Simulation summary

crystal & space group & method & result \\
\hline
AgIO$_3$ & Pbca & r²SCAN+rVV10 & pressure coefficient of the band gap dE_g/dP -10.9 meV/GPa; calculated band gap volume deformation potential 0.46 eV; calculated direct-gap volume deformation potential a$_V$ 0.08 eV; bulk modulus under hydrostatic loading 41.9 GPa \\
K$_2$MnZr$_2$Se$_6$ & C2/m & r²SCAN+rVV10 & b-axis hole mass m$_h$,b 1.6 mₑ; hole effective mass along the a axis 3.0 mₑ \\